Calculated properties

Compound; Space group; Functional; Result
Co3ZrGe3; #65; r²SCAN; "unit cell volume 1522 Å³; number of atoms in the cell 112"
Co3Zr2Si4; #64; r²SCAN; unit cell volume (36 atoms) 478.4 Å³
CsCl-type CdSr; -; r²SCAN; "unit cell volume (2 atoms) 66.00 Å³; volume per atom 33.00 Å³"
SnCoMg2; #194; SevenNet-0 (machine-learned potential); "unit cell volume 145.4 Å³; number of atoms in the cell 8"
Co2RhNb; #123; PBEsol; "unit cell volume (4 atoms) 49.98 Å³; volume per atom 12.49 Å³"
Th2SiTe2; #166; r2SCAN+rVV10; unit cell volume (hexagonal axes, 15 atoms) 515.9 Å³
IrNiZr; #74; r²SCAN; unit cell volume (Z = 4) 182.9 Å³
HgAg2GeSSe3; #8; HSE06; "unit cell volume 413.3 Å³; number of formula units Z 2; volume per atom 25.83 Å³"
CoFeGeSi; #4; PBE; unit cell volume (8 atoms) 94.44 Å³
InPS4; #82; PBEsol; "unit cell volume 286.6 Å³; number of atoms in the cell 12"
Ta16GaC8As7; P-6m2; r²SCAN; "unit cell volume 453.8 Å³; number of atoms in the cell 32"
Pd2CeSi; #62; r²SCAN; "unit cell volume 299.4 Å³; number of formula units Z 4; volume per atom 18.71 Å³"